First-principles data

* Ta$_{4}$GaC$_{3}$ (P6$_{3}$/mmc): the RPA on formation and cohesion (on r2SCAN's orbitals) formation energy by the RPA -0.70 eV per atom, cohesive energy by the RPA 7.74 eV per atom
* NiAs-type IrSn (P63/mmc): the RPA on formation and cohesion (on r2SCAN's orbitals) (remark: from white Sn) formation energy by the RPA -0.32 eV per atom
* LaB$_{2}$C (R$\bar{3}$m): the RPA on formation and cohesion (on r2SCAN's orbitals) formation energy by the RPA -0.46 eV per atom